Simulation summary

PET-OMat-S (machine-learned potential) predicts that NbO$_{10}$Ta$_2$V [#6] has a cell volume (14 atoms) of 194.6 Å³ and a volume per atom of 13.90 Å³. PET-OMAD-S (machine-learned potential) predicts that orthorhombic iron ditelluride has a unit-cell volume (Z = 2) of 123.7 Å³ and a volume per atom of 20.61 Å³. r2SCAN meta-GGA predicts that Y2MgCo2 [Immm] has a conventional cell volume (Z = 2) of 202.1 Å³. HSEsol gives Ag$_3$AuBr$_6$ [#10] a unit cell volume of 273.9 Å³ and a number of atoms in the cell of 10. r2SCAN meta-GGA predicts that Nb$_3$Rh [#223] has a volume of the unit cell (Z = 2) of 136.5 Å³. r2SCAN meta-GGA predicts that CdCu$_4$S$_4$Se$_4$Si$_2$Zn [#1] has a conventional cell volume of 321.0 Å³, a number of formula units Z of 1 and a volume per atom of 20.06 Å³. DFT (PBEsol) gives Cl$_6$In$_2$KY [#146] a unit-cell volume (hexagonal axes) of 959.7 Å³ and a number of atoms in the cell of 30. DFT (PBE) gives K2PtC2 [P-3m1] a cell volume (5 atoms) of 122.9 Å³ and a volume per atom of 24.58 Å³. MACE-MPA-0 (machine-learned potential) gives Cs$_4$CuO$_2$RbTe [#123] a volume of the conventional unit cell (Z = 1) of 338.1 Å³. r2SCAN+rVV10 gives Ho$_2$Mg [#63] a unit-cell volume of 334.1 Å³ and a number of atoms in the cell of 12. r2SCAN meta-GGA gives GeRhTa [#62] a volume of the unit cell of 183.2 Å³, a number of formula units Z of 4 and a volume per atom of 15.26 Å³. SevenNet-l3i5 (machine-learned potential) gives double perovskite strontium magnesium tungstate [#87] a unit-cell volume (Z = 2) of 258.2 Å³. DFT-LDA gives MgTaZn [#129] a conventional cell volume of 100.0 Å³ and a number of atoms in the cell of 6. PBE+U gives Mg2CoAlO5 [Ima2] a cell volume of 353.5 Å³, a number of formula units Z of 4 and a volume per atom of 9.820 Å³. PET-MAD-S 1.6 (machine-learned potential) predicts that BiSbTe [#156] has a cell volume V (Z = 3) of 310.8 Å³. HSE06 hybrid DFT predicts that thorium nitride fluoride (ThNF) [#166] has a unit cell volume (hexagonal axes) of 280.9 Å³ and a number of atoms in the cell of 18.